crystal	space group	functional	result
Ag₂ZrCl₆	No. 148	HSE06+D3(BJ)	cell volume V (hexagonal axes, 27 atoms) 642.1 Å³
Tm₂CdIn₅	No. 55	DFT-r2SCAN	cell volume V (16 atoms) 375.7 Å³
NaFeGa₄O₈	No. 10	r2SCAN+U	cell volume V (56 atoms) 595.8 Å³; volume per atom 10.64 Å³
HfTaN₂	No. 194	DFT-r2SCAN	cell volume V 88.16 Å³; number of formula units Z 2